| Formula | Space group | Theory | Remark | Result |
|---|---|---|---|---|
| Tl2HSCl | P4mm | GGA-PBEsol | - | unit cell volume 116.9 Å³; number of formula units Z 1 |
| chalcopyrite MgSiN2 | - | GGA-PBEsol | - | unit cell volume 169.8 Å³; number of atoms in the cell 16 |
| orthorhombic PuBaO3 | - | r2SCAN+U | - | conventional cell volume 338.2 Å³; number of formula units Z 4; volume per atom 16.91 Å³ |
| AgLa | Pm-3m | LDA | - | unit cell volume 51.04 Å³; number of atoms in the cell 2; volume per atom 25.52 Å³ |
| rhombohedral Pb3HgSe3Te | R3m, #160 | PET-OMAD-S (machine-learned potential) | - | volume of the conventional unit cell (hexagonal axes) 731.2 Å³; number of formula units Z 3 |
| rhombohedral MgGe2 | R-3m, #166 | GGA-PBEsol | - | volume of the conventional unit cell (hexagonal axes, 9 atoms) 186.5 Å³ |
| Fe4AsP | Imma | PET-OMat-S (machine-learned potential) | not the ground state | unit cell volume 288.0 Å³; number of formula units Z 4; volume per atom 12.00 Å³ |
| cubic Y3MgN | Pm-3m, #221 | GGA-PBEsol | - | conventional cell volume 112.0 Å³; number of atoms in the cell 5 |
| tetragonal Bi2Fe | I4/mcm, #140 | LDA | - | unit cell volume (Z = 4) 258.2 Å³ |
| monoclinic VTaS5 | Pm, #6 | PET-OMAD-S (machine-learned potential) | - | unit cell volume (Z = 1) 146.5 Å³ |
| cubic Ne | Im-3m, #229 | r2SCAN+D3(BJ) | doubtful: two programs disagree under rVV10 | conventional cell volume (2 atoms) 35.34 Å³ |
| tetragonal Mo2WSc | P4/nmm, #129 | r²SCAN | - | cell volume V 140.6 Å³; number of atoms in the cell 8 |
| monoclinic HfSi3O8 | C2, #5 | SevenNet-0 (machine-learned potential) | - | unit cell volume (Z = 2) 454.6 Å³ |
| orthorhombic CoYbO3 | Pnma, #62 | MACE-MPA-0+D3(BJ) (machine-learned potential) | - | volume of the conventional unit cell (Z = 4) 198.5 Å³ |
| cubic BiGa | Pm-3m, #221 | r²SCAN | - | volume of the conventional unit cell (Z = 1) 50.84 Å³ |
| HfTiSnO6 | P312 | MS1 | - | volume of the unit cell (9 atoms) 103.8 Å³; volume per atom 11.53 Å³ |
| BaBi3 | Pm-3m | PET-OMAD-S (machine-learned potential) | - | volume of the unit cell 129.6 Å³; number of atoms in the cell 4; volume per atom 32.39 Å³ |
| wurtzite BAs | P63mc | PET-MAD-S 1.6 (machine-learned potential) | - | unit cell volume (Z = 2) 54.90 Å³; volume per atom 13.73 Å³ |
| cubic NbPaRb2S6 | Fm-3m, #225 | HSEsol | - | conventional cell volume (40 atoms) 1009 Å³; volume per atom 25.22 Å³ |
| tetragonal AuI | P4_2/ncm, #138 | PBE0 | - | unit cell volume 328.6 Å³; number of atoms in the cell 8 |
| monoclinic CdZn7Hg2S4Se6 | Cm, #8 | Stillinger-Weber (force field) | - | unit cell volume (40 atoms) 921.7 Å³; volume per atom 23.04 Å³ |
| monoclinic SnPb2MgSe4 | C2/m, #12 | GGA-PBEsol | - | unit-cell volume 415.0 Å³; number of atoms in the cell 16 |
| Au3Ga2 | P-3m1 | PET-OMat-S (machine-learned potential) | - | unit-cell volume (5 atoms) 97.59 Å³ |
| tetragonal ZnCdTe2 | P-4m2, #115 | r²SCAN | - | volume of the conventional unit cell 127.2 Å³; number of formula units Z 1 |